First-principles data

crystal, symmetry, theory, result
Pb3TiO5, #140, LDA+U, volume of the unit cell (Z = 4) 534.2 Å³
Li2YLuS4, #119, SCAN, cell volume V (Z = 2) 318.2 Å³
L21 Ni2TiSn, -, vdW-DF2, unit cell volume 246.2 Å³; number of atoms in the cell 16
Cs2NaCrF6, #225, r²SCAN+U, unit cell volume 654.8 Å³; number of atoms in the cell 40
NaGaAs, #12, PBEsol, volume of the unit cell 276.2 Å³; number of formula units Z 4; volume per atom 23.01 Å³
Cs3Co2F9, #15, r²SCAN+U, cell volume V (56 atoms) 1010 Å³
GaTiS2, #194, r2SCAN, cell volume 160.7 Å³; number of atoms in the cell 8
AlNbO4, #216, r2SCAN, cell volume V 566.3 Å³; number of formula units Z 4
Zn3B2Ge3C2, P-6m2, PBEsol, unit cell volume (Z = 1) 127.7 Å³
Nb10SnPb, #12, HSEsol, unit cell volume (Z = 2) 433.9 Å³; volume per atom 18.08 Å³
SrMg2Bi2, I4/mmm, SevenNet-l3i5+D3(BJ) (machine-learned potential), conventional cell volume (Z = 2) 305.3 Å³
Mn2Ni5Ge, #123, r2SCAN, unit cell volume (8 atoms) 92.72 Å³; volume per atom 11.59 Å³